orthorhombic Ca6NiCu5As6 (calcium nickel copper arsenide) [Amm2], (231) face by RPBE -> C adsorption energy (RPBE) 2.20 eV
orthorhombic NiP (nickel phosphide) [Pbca], (100) face, slab: large by RPBE -> C adsorption energy (RPBE) 2.85 eV
LiAcN [P4/nmm], (110) surface by RPBE -> C adsorption energy (RPBE) 2.84 eV